Al₅Fe [Pmma] by DFT (r2SCAN) -> ρλ along the worst axis 38.1 ×10⁻¹⁶ Ω m²